1. Mg2TaRu (P4/nmm): DFT-r2SCAN net magnetic moment 0.00 μB per atom
2. lanthanum silver molybdenum oxide LaAgMo2O8 (I-4): DFT-PBEsol mean electron effective mass 1.56 electron masses
3. intermetallic MgAg3Au4 (I4/mmm): DFT-r2SCAN permittivity at 633 nm (ε1) -15, permittivity at 633 nm (ε2) 6.0
4. intermetallic Sc2ZrAu4Zn2 (Amm2): DFT-r2SCAN electrons per atom (filled shells, Sc 3d) 1.9, band centre from the Fermi level (filled shells, Sc 3d) -2.23 eV, electrons per atom (filled shells, Zr 4d) 3.3, band centre from the Fermi level (filled shells, Zr 4d) -2.38 eV, electrons per atom (filled shells, Au 5d) 9.6, band centre from the Fermi level (filled shells, Au 5d) -5.22 eV
5. Ti10GeSb6 (P-31m): DFT-r2SCAN net magnetic moment 0.00 μB per atom
6. LiPdAl2 (Fm-3m): DFT-r2SCAN colour CIELAB (L*) 57, colour CIELAB (a*) 8, colour CIELAB (b*) -26, colour CIELAB (C*) 27
7. BaSi2P2 (P4_2mc), Se(P) center, in the growth regime where the defect forms most readily: r2SCAN with HSE06 band edges formation energy with Fermi level in mid gap 1.35 eV
8. titanium gallium carbide Ti6Ga2C (P4/mmm): DFT-PBEsol lowest optical phonon at the zone centre (negative if imaginary) 139.1 cm⁻¹
9. BaY2MgO5 (Immm), holes: HSE06+SOC Seebeck coefficient at 600 K (doping 1e+18 per cm³) 804 μV/K, Seebeck coefficient at 600 K (doping 1e+19 per cm³) 606 μV/K, Seebeck coefficient at 600 K (doping 1e+20 per cm³) 408 μV/K, Seebeck coefficient at 600 K (doping 1e+21 per cm³) 210 μV/K
10. intermetallic La2IrPd3Ga4 (P-4m2): DFT-r2SCAN width of hyperbolic range 0.00 eV, mean interband ε2 from 800 to 2500 nm 41
11. intermetallic Ca16Mg12Zn (Cm): DFT-r2SCAN nearest neighbours (Mg–Mg) 3.07 Å, nearest neighbours (Mg–Zn) 3.13 Å, nearest neighbours (Ca–Zn) 3.22 Å, nearest neighbours (Ca–Mg) 3.38 Å, nearest neighbours (Ca–Ca) 3.47 Å
12. Zr5O2N5 (Cm): DFT-r2SCAN states at the Fermi level per eV per atom of its element (Zr 4d) 0.16, states at the Fermi level per eV per atom of its element (O 2p) 0.016, states at the Fermi level per eV per atom of its element (N 2p) 0.040
13. hafnium titanium gold nitride Hf2TiAuN (P4/mmm): DFT-r2SCAN quadrupole coupling size (Ti) 48.3 MHz, highest NQR line (Ti) 10.3 MHz, field gradient Vzz (N) -0.97 ×10²¹ V/m², field gradient's asymmetry (N) 0.05, quadrupole coupling size (N) 0.478 MHz, highest NQR line (N) 0.365 MHz
14. potassium thorium copper sulfide K2ThCu2S4 (C2/m), at 4.5 GPa: PET-OMat-S+D3(BJ) (machine-learned potential) (remark: without LO-TO splitting) highest zone-center phonon frequency 335 cm⁻¹
15. Rb3RhClF5 (Cm): DFT-HSE06 computed band gap 4.27 eV
16. Hf4MnPd15 (P4/mmm): DFT-r2SCAN resistivity times mean free path along worst axis 50.1 ×10⁻¹⁶ Ω m², spin polarisation of current 11 %
17. Y4RuIr3 (I4/mmm): DFT-r2SCAN interband ε2 (0.5 eV) 109, interband ε2 (0.75 eV) 59, interband ε2 (1 eV) 39, interband ε2 (1.25 eV) 25, interband ε2 (1.5 eV) 16, interband ε2 (2 eV) 9.4
18. Ca6Si2ON (Fm-3m): DFT-r2SCAN absorption of a small sphere in water (400 to 700 nm) 7.6 μm²/μm³, absorption of a small sphere in water (700 to 1350 nm) 10 μm²/μm³
19. Ba2AgAuO4 (C2/m), +1.12% shear strain between [100] and [001]: LAK computed band gap 1.17 eV
20. zinc aluminum sulfide Zn2Al2S5 (P2_1): DFT-r2SCAN energy above hull 15 meV/atom, cohesive energy 3.91 eV/atom, density 3.06 g/cm³
21. InSb-IV (Cmcm): r2SCAN+rVV10 electrons per atom (filled shells, In 5s) 1.3, band centre from the Fermi level (filled shells, In 5s) -4.99 eV, electrons per atom (filled shells, In 5p) 1.7, electrons per atom (filled shells, Sb 5s) 1.6, band centre from the Fermi level (filled shells, Sb 5s) -9.17 eV, electrons per atom (filled shells, Sb 5p) 3.3
22. EuHP4O12 (P-1): DFT-r2SCAN electron density of states mass 12 m_e, effective density of conduction states at 300 K 1.1e+21 per cm³, distance to the next conduction band of its spin 0.00 eV, distance to the conduction bottom of the other spin 3.80 eV, hole density of states mass 15 m_e, effective density of valence states at 300 K 1.5e+21 per cm³
23. La8CoNiIr2 (Cmmm): DFT-r2SCAN plasma frequency 2.57 eV, rms Fermi velocity 3.35 ×10⁵ m/s, resistivity times mean free path 26.5 ×10⁻¹⁶ Ω m², lowest plasma frequency 2.17 eV, highest plasma frequency 2.94 eV, resistivity times mean free path along best axis 21.5 ×10⁻¹⁶ Ω m²
24. hafnium zirconium oxide Hf7ZrO16 (I-4m2), (103) slab: DFT-r2SCAN surface energy 1.59 J/m²
25. CrPoBr (P3m1): r2SCAN+rVV10 shifted to the HSE06 gap refractive index at long wavelengths 2.90, electronic permittivity 8.43, refractive index at 589 nm 4.02, birefringence at long wavelengths 0.381, birefringence at 589 nm 0.657, onset of direct absorption at 1 per μm 1.93 eV
26. NaMgSnPS (P6_3mc): r2SCAN+rVV10 volume 22.4 Å³ per atom
27. intermetallic RuCuSn4 (I4/mcm): DFT-r2SCAN field gradient Vzz (Ru) 1.33 ×10²¹ V/m², field gradient's asymmetry (Ru) 0.00, quadrupole coupling size (Ru) 14.7 MHz, highest NQR line (Ru) 4.42 MHz, field gradient Vzz (Cu) -5.33 ×10²¹ V/m², field gradient's asymmetry (Cu) 0.00
28. BiCO3 (R-3m): r2SCAN+rVV10 rms displacement at 298 K (Bi, c) 0.115 Å, rms displacement at 298 K (Bi, perpendicular to c) 0.100 Å, rms displacement at 298 K (C, c) 0.128 Å, rms displacement at 298 K (C, perpendicular to c) 0.087 Å, rms displacement at 298 K (O, c) 0.164 Å, rms displacement at 298 K (O, perpendicular to c) 0.099 Å
29. RbLaZnS3 (Cmcm): r2SCAN+rVV10 electron density of states mass 0.61 m_e, effective density of conduction states at 300 K 1.2e+19 per cm³, distance to the next conduction band 0.14 eV, hole mass 2.0 m_e, hole density of states mass 5.6 m_e, effective density of valence states at 300 K 3.3e+20 per cm³
30. Mg14InGa (P4/mmm): DFT-r2SCAN elastic constant (C11) 76.0 GPa, elastic constant (C12) 18.2 GPa, elastic constant (C13) 32.6 GPa, elastic constant (C33) 61.4 GPa, elastic constant (C44) 26.7 GPa, elastic constant (C66) 18.2 GPa
31. lithium rhodium silicide LiRh2Si2 (P4/mbm), electron carriers: r2SCAN+SOC (remark: The undoped crystal's own electrons and holes change the coefficient by 10 μV/K or more up to 10²¹ per cm³ at 300 K, up to 10²¹ at 600 K and up to 10²¹ at 900 K, and the second set's often at heavier doping and lower temperature too. Those values, of which some even have their sign reversed, hang on the overlap, and on giving electrons and holes the same relaxation time. HSE06 gives these bands no gap) Seebeck coefficient at 300 K (doping 1e+18 per cm³) 4 μV/K, Seebeck coefficient at 300 K (doping 1e+19 per cm³) 4 μV/K, Seebeck coefficient at 300 K (doping 1e+20 per cm³) 4 μV/K, Seebeck coefficient at 300 K (doping 1e+21 per cm³) 2 μV/K
32. bismuth nickel neptunium oxide BiNiNpO6 (P-31c): r2SCAN+U formation energy -1.89 eV per atom